We ran DFT (r2SCAN) on TaMnSi2 [Immm] and found that its shear modulus is 130 GPa, its Young's modulus is 320 GPa, its Poisson ratio is 0.23, its density is 9.13 g/cm³, its hydrostatic bulk modulus is 195 GPa and its universal anisotropy index is 0.07.
When Fe(OH)Br [C2/m] is calculated with hybrid DFT (HSE06), the computed least direct gap is 3.92 eV.